{"formula": "FeCrV4O12", "sg": "C2", "xc": "r2SCAN+U", "elastic constant (C44) [GPa]": 44.1, "elastic constant (C55) [GPa]": 39.5, "elastic constant (C66) [GPa]": 55.3, "elastic constant (C15) [GPa]": -5.7, "elastic constant (C25) [GPa]": -21.8, "elastic constant (C35) [GPa]": -13.4}
{"formula": "C5H6N2O4", "sg": "C2/c", "xc": "r2SCAN+rVV10", "elastic constant (C46) [GPa]": -2.5}
{"formula": "ZnP", "sg": "Pbca", "xc": "r²SCAN", "elastic constant (C44) [GPa]": 40.7, "elastic constant (C55) [GPa]": 66.0, "elastic constant (C66) [GPa]": 58.4}
{"formula": "Cu2SY8", "sg": "#12", "xc": "r²SCAN", "elastic constant (C11) [GPa]": 78.9, "elastic constant (C12) [GPa]": 28.4, "elastic constant (C13) [GPa]": 34.5, "elastic constant (C22) [GPa]": 89.8, "elastic constant (C23) [GPa]": 43.9, "elastic constant (C33) [GPa]": 78.3}
{"formula": "La3Pt2Si4", "sg": "#12", "xc": "r²SCAN", "elastic constant (C44) [GPa]": 50.1, "elastic constant (C55) [GPa]": 60.5, "elastic constant (C66) [GPa]": 51.1, "elastic constant (C15) [GPa]": -17.4, "elastic constant (C25) [GPa]": -11.1, "elastic constant (C35) [GPa]": -20.9}
{"formula": "Co3MnScZr", "sg": "#160", "xc": "r²SCAN", "elastic constant (C11) [GPa]": 233, "elastic constant (C12) [GPa]": 101, "elastic constant (C13) [GPa]": 79.6, "elastic constant (C33) [GPa]": 205, "elastic constant (C44) [GPa]": 44.9, "elastic constant (C14) [GPa]": 23.0}
{"formula": "GaO4P", "sg": "#20", "xc": "r²SCAN", "elastic constant (C44) [GPa]": 42.6, "elastic constant (C55) [GPa]": 44.9, "elastic constant (C66) [GPa]": 22.9}
{"formula": "La2SnZn2", "sg": "#65", "xc": "r²SCAN", "elastic constant (C44) [GPa]": 32.8, "elastic constant (C55) [GPa]": 33.3, "elastic constant (C66) [GPa]": 37.5}
{"formula": "Co4Fe", "sg": "#139", "xc": "r²SCAN", "elastic constant (C11) [GPa]": 281, "elastic constant (C12) [GPa]": 160, "elastic constant (C13) [GPa]": 159, "elastic constant (C33) [GPa]": 289, "elastic constant (C44) [GPa]": 151, "elastic constant (C66) [GPa]": 154}
{"formula": "PtTa2", "sg": "#69", "xc": "r²SCAN", "elastic constant (C11) [GPa]": 255, "elastic constant (C12) [GPa]": 248, "elastic constant (C13) [GPa]": 195, "elastic constant (C22) [GPa]": 290, "elastic constant (C23) [GPa]": 168, "elastic constant (C33) [GPa]": 402}
{"formula": "TeZr2", "sg": "#12", "xc": "r²SCAN", "elastic constant (C44) [GPa]": 70.3, "elastic constant (C55) [GPa]": 45.1, "elastic constant (C66) [GPa]": 10.0, "elastic constant (C15) [GPa]": -10.0, "elastic constant (C25) [GPa]": -6.5, "elastic constant (C35) [GPa]": 10.2}
{"formula": "LaFeGa4", "sg": "Pmma", "xc": "r²SCAN", "elastic constant (C11) [GPa]": 135, "elastic constant (C12) [GPa]": 51.8, "elastic constant (C13) [GPa]": 39.9, "elastic constant (C22) [GPa]": 125, "elastic constant (C23) [GPa]": 55.3, "elastic constant (C33) [GPa]": 125}
{"formula": "F2O5Sb4", "sg": "#14", "xc": "r2SCAN+rVV10", "elastic constant (C11) [GPa]": 20.8, "elastic constant (C12) [GPa]": 7.0, "elastic constant (C13) [GPa]": 18.8, "elastic constant (C22) [GPa]": 50.6, "elastic constant (C23) [GPa]": 25.2, "elastic constant (C33) [GPa]": 109}
{"formula": "HfCo4Rh", "sg": "F-43m", "xc": "r²SCAN", "elastic constant (C11) [GPa]": 308, "elastic constant (C12) [GPa]": 157, "elastic constant (C44) [GPa]": 78.9}
{"formula": "BaMo4Nd2O16", "sg": "#15", "xc": "r²SCAN", "elastic constant (C46) [GPa]": 3.1}
{"formula": "H3K5O14S5", "sg": "#12", "xc": "r²SCAN", "elastic constant (C11) [GPa]": 33.7, "elastic constant (C12) [GPa]": 19.8, "elastic constant (C13) [GPa]": 13.4, "elastic constant (C22) [GPa]": 39.4, "elastic constant (C23) [GPa]": 10.0, "elastic constant (C33) [GPa]": 36.2}
{"formula": "GaAl7N8", "sg": "Cm", "xc": "r²SCAN", "elastic constant (C11) [GPa]": 392, "elastic constant (C12) [GPa]": 104, "elastic constant (C13) [GPa]": 104, "elastic constant (C22) [GPa]": 402, "elastic constant (C23) [GPa]": 138, "elastic constant (C33) [GPa]": 402}
{"formula": "Ti3CS", "sg": "Cmcm", "xc": "r²SCAN", "elastic constant (C11) [GPa]": 351, "elastic constant (C12) [GPa]": 103, "elastic constant (C13) [GPa]": 98.2, "elastic constant (C22) [GPa]": 249, "elastic constant (C23) [GPa]": 111, "elastic constant (C33) [GPa]": 357}
{"formula": "AgCaLaSi3", "sg": "#69", "xc": "r²SCAN", "elastic constant (C44) [GPa]": 36.3, "elastic constant (C55) [GPa]": 56.8, "elastic constant (C66) [GPa]": 49.4}
{"formula": "C14H12CoN4O2", "sg": "#15", "xc": "r2SCAN+rVV10", "elastic constant (C46) [GPa]": 0.4}
{"formula": "CoPZr2", "sg": "#11", "xc": "r²SCAN", "elastic constant (C11) [GPa]": 287, "elastic constant (C12) [GPa]": 104, "elastic constant (C13) [GPa]": 85.6, "elastic constant (C22) [GPa]": 242, "elastic constant (C23) [GPa]": 107, "elastic constant (C33) [GPa]": 228}
{"formula": "double half-Heusler InNi2SbTi2", "xc": "r²SCAN", "elastic constant (C11) [GPa]": 241, "elastic constant (C12) [GPa]": 81.3, "elastic constant (C13) [GPa]": 82.5, "elastic constant (C33) [GPa]": 238, "elastic constant (C44) [GPa]": 69.1, "elastic constant (C66) [GPa]": 69.9}
{"formula": "P2S3Sc6Se", "sg": "#12", "xc": "r²SCAN", "elastic constant (C44) [GPa]": 92.8, "elastic constant (C55) [GPa]": 56.3, "elastic constant (C66) [GPa]": 52.0, "elastic constant (C15) [GPa]": 18.2, "elastic constant (C25) [GPa]": -10.2, "elastic constant (C35) [GPa]": -6.3}
{"formula": "orthorhombic BaH4O8P2", "xc": "r²SCAN", "elastic constant (C44) [GPa]": 11.7, "elastic constant (C55) [GPa]": 21.6, "elastic constant (C66) [GPa]": 21.0}